[HSE06] triclinic Cu6MgOF11 (P1): calculated gap of one spin = 3.78 eV